Simulation summary

rhombohedral Ta2MnAl3 (space group R-3m); r²SCAN+rVV10; unit-cell volume (hexagonal axes, Z = 3) 272.2 Å³